DFT results

We ran DFT (r2SCAN) on EuV2Al20 [Fd-3m] and found that its elastic constant (C11) is 180 GPa, its elastic constant (C12) is 56.4 GPa and its elastic constant (C44) is 74.0 GPa. We ran DFT (r2SCAN) on RhIr(BO₃)₂ [R3̄] and found that its elastic constant (C15) is 4.7 GPa. We ran r2SCAN+rVV10 on C₁₂H₂₄MnN₁₀O₁₀ [P1̄] and found that its elastic constant (C45) is -6.6 GPa, its elastic constant (C46) is 0.9 GPa and its elastic constant (C56) is -1.6 GPa. When La₂Ir₄AlSn₃ [P4̄m2] is calculated with DFT (r2SCAN), the elastic constant (C11) is 166 GPa, the elastic constant (C12) is 125 GPa, the elastic constant (C13) is 117 GPa, the elastic constant (C33) is 198 GPa, the elastic constant (C44) is 35.0 GPa and the elastic constant (C66) is 31.4 GPa.